barium titanium oxide (BaTi₄O₉) (space group Pmmn, orthorhombic); r2SCAN; compliances at 0 K (S11) 4.77 1/TPa; compliances at 0 K (S22) 5.63 1/TPa; compliances at 0 K (S33) 5.42 1/TPa; compliances at 0 K (S12) -1.85 1/TPa; compliances at 0 K (S13) -1.46 1/TPa; compliances at 0 K (S23) -1.24 1/TPa